First-principles data

We ran HSE06 on Ba2 Cl1 Ho1 O3 [P4/nmm, no. 129] (remark: 4f levels left out) and found that its calculated VBM–CBM gap is 4.9 eV.
When BaAuInSn2 intermetallic [Imm2, no. 44] is calculated with r2SCAN, the N(EF) is 0.32 per eV per atom.
We ran r2SCAN on ordered Mg0.5Zn0.5SiP2 [I-4, no. 82] and found that its energy spacing of the two uppermost valence bands is 0.10 eV.
When molysite (iron trichloride) is calculated with r²SCAN+U+rVV10, the Fe–Cl nearest-neighbor distance is 2.39 angstrom.